{"formula": "Mg2Pd3Zr3", "sg": "P63/mcm, no. 193", "xc": "r2SCAN meta-GGA", "shear modulus [GPa]": 22.6, "Young's modulus [GPa]": 63.5, "Poisson's coefficient ν": 0.41, "theoretical density [g/cm^3]": 7.07, "bulk modulus −V(∂P/∂V) [GPa]": 113, "universal anisotropy factor AU": 3.0}
{"formula": "AgLa3Se7Sn", "sg": "P63, no. 173", "case": "at 300 K", "xc": "r2SCAN+rVV10", "median mean free path of heat-carrying phonons [nm]": 24, "median group speed of heat-conducting phonon modes [km/s]": 1.8, "median lifetime of heat-carrying phonons [ps]": 14}